## Si₂TaW [P-6m2, no. 187]
PET-OMAD-S (machine-learned potential) results
frequency of the lowest Γ-point optical mode (negative values denote imaginary frequencies): 126.5 cm-1

## Ni₂PtSi₄ [R-3m, no. 166], at 3 GPa
MACE-MPA-0 (machine-learned potential) results
frequency of the lowest Γ-point optical mode (negative values denote imaginary frequencies): 81.16 cm-1

## NbIr [P4/mmm], -1.6% biaxial strain in the (110) plane
PBEsol results
frequency of the lowest Γ-point optical mode (negative values denote imaginary frequencies): 150.7 cm-1

## BaSrBiI [R3m]
PBEsol results
frequency of the lowest Γ-point optical mode (negative values denote imaginary frequencies): 51.85 cm-1

## Al₂KRbSe₄ [Pm, no. 6]
r2SCAN results
frequency of the lowest Γ-point optical mode (negative values denote imaginary frequencies): 23.61 cm-1
⟨ε∞⟩: 3.398
directionally averaged long-wavelength refractive index: 1.843

## rock-salt gallium mononitride, (110) plane strained biaxially by +3%
LDA results
frequency of the lowest Γ-point optical mode (negative values denote imaginary frequencies): -52.05 cm-1

## AgBr₄Cs₅ [I4/mmm, no. 139]
PBEsol results
frequency of the lowest Γ-point optical mode (negative values denote imaginary frequencies): 13.80 cm-1
⟨ε∞⟩: 3.157
directionally averaged long-wavelength refractive index: 1.777

## Hg₂S₂Te₃Zn₃ [R3m, no. 160]
PET-OMat-S (machine-learned potential) results
frequency of the lowest Γ-point optical mode (negative values denote imaginary frequencies): 17.14 cm-1

## Sr2Au3Ge [R-3m]
MACE-MPA-0 (machine-learned potential) results
frequency of the lowest Γ-point optical mode (negative values denote imaginary frequencies): 11.84 cm-1

## Al₃As₂GaP₂ [Amm2, no. 38], +1.6% [100] uniaxial strain
r²SCAN+D3(BJ) results
frequency of the lowest Γ-point optical mode (negative values denote imaginary frequencies): 81.62 cm-1
⟨ε∞⟩: 8.364
directionally averaged long-wavelength refractive index: 2.892

## GeNbTa [Fmmm, no. 69], -2% [001] uniaxial strain
SevenNet-0 (machine-learned potential) results
frequency of the lowest Γ-point optical mode (negative values denote imaginary frequencies): 64.98 cm-1

## Ca₄Cs₂KRbSb₄ [I4mm, no. 107], -1.5% [100] uniaxial strain
PBEsol results
frequency of the lowest Γ-point optical mode (negative values denote imaginary frequencies): 36.87 cm-1
⟨ε∞⟩: 6.328
directionally averaged long-wavelength refractive index: 2.515